TlYTe2 in R-3m, temperature: 600, bands: hse06, carriers: holes, doping: 19 by AMSET without the carriers' screening of phonons (r²SCAN's bands fitted to HSE06's, with spin-orbit coupling) → p-type carrier mobility at 600 K computed with AMSET 54 cm2/V·s, hole mobility μh at 600 K along the second-highest-mobility axis (AMSET) 48 cm2/V·s, relative contribution of polar optical phonons to hole scattering in the pure crystal at 600 K 98 %, polar optical phonon scattering rate of holes in the pure crystal at 600 K 152.9 per ps, hole drift mobility μ computed using AMSET at a carrier density of 10¹⁹ cm⁻³ and 600 K 50 cm2/V·s, AMSET electrical conductivity at 600 K for a hole concentration of 10¹⁹ cm⁻³ 80 S/cm
PbFCl-type CaHBr(001) on cubic HfO2(110) by r²SCAN+rVV10 with HSE06 band edges → valence band lineup (CaHBr measured from HfO2) -1.13 eV, conduction band lineup (CaHBr measured from HfO2) -1.41 eV
intermetallic KZn13 in Fm-3c, No. 226 by r²SCAN → mean atoms-in-molecules (AIM) charge on K 0.74 e, mean atoms-in-molecules (AIM) charge on Zn -0.06 e
Ca2ScZrO6 in P21/c by HSE06 → calculated Eg (one spin channel) 6.41 eV